Computed values

[r2SCAN shifted to the HSE06 gap with spin–orbit coupling] Cs2CeI2Br4 [I4/mmm, tetragonal]: real part of the refractive index at 589 nm with the electric field perpendicular to c = 2.08, refractive index n_c at 589 nm = 2.30
[r2SCAN+U shifted to the HSE06 gap] Li4CoFe3(PO4)4 [Pm, monoclinic]: real part of the refractive index for E ∥ b at 589 nm = 1.72, refractive index at 589 nm at 10° to the c axis = 1.72, refractive index n at 10° from [100] (λ = 589 nm) = 1.73
[r2SCAN+rVV10 shifted to the HSE06 gap] SrCeBr6 [C2/m, monoclinic]: real part of the refractive index for E ∥ b at 589 nm = 2.08, refractive index at 589 nm at 39° to the c axis = 2.10, refractive index n at 23° from [100] (λ = 589 nm) = 2.13
[r2SCAN shifted to the HSE06 gap] Ca3Ga2P4 [Pnnm]: n_a(589 nm) = 3.12, real part of the refractive index for E ∥ b at 589 nm = 3.39, refractive index n_c at 589 nm = 3.35